Computed values

| Formula | Symmetry | Functional | B/G ratio | Longitudinal wave speed c_L [km s⁻¹] | Shear-wave speed c_s [km s⁻¹] | Mean sound velocity v_m [km s⁻¹] | T_D [K] | κ_L,min [W/m-K] |
|---|---|---|---|---|---|---|---|---|
| RbCuAu2S2 | C2/m, #12 | r²SCAN+rVV10 | 2.02 | 2.25 | 1.23 | 1.37 | 139 | 0.31 |